Computed values

Q: What does r2SCAN give for CNZr$_{4}$ (Cmmm)?
A: The unit cell volume (12 atoms) is 199.7 Å³ and the volume per atom is 16.64 Å³.

Q: What does GFN1-xTB (tight binding) give for ordered Al$_{0.875}$In$_{0.125}$P (P$\bar{3}$m1)?
A: The cell volume (16 atoms) is 288.8 Å³.

Q: What does PET-OMAD-S (machine-learned potential) give for AlHfIr2 (Fm-3m)?
A: The volume of the unit cell (Z = 4) is 247.2 Å³.

Q: What does r2SCAN give for intermetallic PdCuZn$_{4}$ (C2/m)?
A: The volume of the unit cell is 161.7 Å³ and the number of atoms in the cell is 12.

Q: What does vdW-DF give for lead mercury telluride (Pb$_{3}$HgTe$_{4}$) (P4/mmm)?
A: The unit cell volume (8 atoms) is 294.5 Å³ and the volume per atom is 36.81 Å³.

Q: What does r2SCAN0 give for Si3GeC4 (Amm2)?
A: The conventional cell volume is 176.0 Å³ and the number of formula units Z is 2.

Q: What does LDA give for LuZnPO (R-3m)?
A: The volume of the conventional unit cell (hexagonal axes, Z = 6) is 360.7 Å³.

Task: estimate the r2SCAN+SOC result for tungsten nitride (WN$_{2}$) (P$\bar{6}$m2).
Answer: cell volume V (Z = 1) 28.52 Å³

Q: What does PBE give for holmium osmium bromide (Ho$_{4}$OsBr$_{4}$) (C2/c)?
A: The unit cell volume (36 atoms) is 1045 Å³.

Task: estimate the r2SCAN result for intermetallic Au$_{2}$In$_{4}$Pb (I4mm).
Answer: unit-cell volume 336.5 Å³ and number of formula units Z 2

Task: estimate the PET-OMat-S (machine-learned potential) result for Ti2Co (I4/mcm).
Answer: unit cell volume (12 atoms) 177.2 Å³

Q: What does r2SCAN give for ZrTi3H4 (Fmmm)?
A: The volume of the unit cell (32 atoms) is 343.0 Å³.

Q: What does r2SCAN give for magnesium zinc selenide (MgZn$_{3}$Se$_{4}$) (R$\bar{3}$m)?
A: The unit cell volume (hexagonal axes) is 461.2 Å³ and the number of formula units Z is 3.

Task: estimate the PET-OMat-S (machine-learned potential) result for BiCuGe (F$\bar{4}$3m).
Answer: volume of the conventional unit cell (Z = 4) 266.0 Å³

Q: What does r2SCAN give for O$_{6}$SeSr$_{2}$Te (P2$_{1}$/m)?
A: The unit-cell volume is 321.2 Å³ and the number of formula units Z is 2.

Task: estimate the r2SCAN result for lanthanum cobalt copper germanide (La$_{2}$CoCuGe$_{4}$) (Amm2).
Answer: cell volume V 315.2 Å³ and number of atoms in the cell 16

Task: estimate the r2SCAN result for rhenium carbide (ReC$_{2}$) (P6$_{3}$/mmc).
Answer: unit cell volume 58.32 Å³ and number of atoms in the cell 6

Task: estimate the r2SCAN+rVV10 result for rhenium technetium chloride (ReTcCl$_{8}$) (Pc).
Answer: volume of the conventional unit cell 476.4 Å³ and number of atoms in the cell 20

Task: estimate the OFR2 result for TaNb3AsN3 (Pmm2).
Answer: unit-cell volume (8 atoms) 99.31 Å³ and volume per atom 12.41 Å³

Task: estimate the LAK result for intermetallic V$_{3}$Mo$_{3}$Sn$_{2}$ (R32).
Answer: volume of the unit cell (hexagonal axes, 24 atoms) 392.5 Å³ and volume per atom 16.35 Å³

Task: estimate the r2SCAN result for Zr3P2Te (R-3m).
Answer: conventional cell volume (hexagonal axes) 738.7 Å³, number of formula units Z 6 and volume per atom 20.52 Å³

Task: estimate the r2SCAN+rVV10 result for intermetallic Nb$_{3}$InBi (I4/mmm).
Answer: unit cell volume 406.0 Å³ and number of atoms in the cell 20

Q: What does HSE06 give for barium hafnium titanium oxide (Ba$_{4}$HfTi$_{3}$O$_{12}$) (I4mm)?
A: The unit cell volume (40 atoms) is 528.0 Å³.

Q: What does HSE06+D3(BJ) give for vanadium tin sulfide (VSn$_{2}$S$_{6}$) (R$\bar{3}$)?
A: The unit cell volume (hexagonal axes) is 543.6 Å³ and the number of atoms in the cell is 27.

Q: What does r2SCAN give for lanthanum magnesium oxide (La$_{2}$MgO$_{4}$) (Pbcm)?
A: The cell volume (Z = 4) is 404.6 Å³.

Task: estimate the LDA result for NaCl-type HNa.
Answer: unit-cell volume 103.3 Å³, number of atoms in the cell 8 and volume per atom 12.91 Å³

Q: What does r2SCAN+U give for bismuth manganese indium oxide (BiMnInO$_{5}$) (Pbam)?
A: The cell volume V is 407.0 Å³ and the number of atoms in the cell is 32.

Task: estimate the HSE06+D3(BJ) result for S$_{5}$Se$_{3}$Zr$_{4}$ (Cm).
Answer: cell volume V 536.1 Å³, number of formula units Z 2 and volume per atom 22.34 Å³

Q: What does r2SCAN give for FePt2 (C2/m)?
A: The volume of the unit cell is 174.6 Å³, the number of atoms in the cell is 12 and the volume per atom is 14.55 Å³.

Task: estimate the r2SCAN+D4 result for F$_{2}$H$_{4}$K$_{2}$MgZn (I4/mmm).
Answer: unit cell volume (20 atoms) 246.8 Å³ and volume per atom 12.34 Å³

Task: estimate the PBEsol result for AlAsCd$_{2}$N$_{4}$ (Pmn2$_{1}$).
Answer: conventional cell volume (16 atoms) 205.1 Å³

Q: What does r2SCAN give for Ca2RuIrO6 (C2/m)?
A: The cell volume V (20 atoms) is 224.6 Å³ and the volume per atom is 11.23 Å³.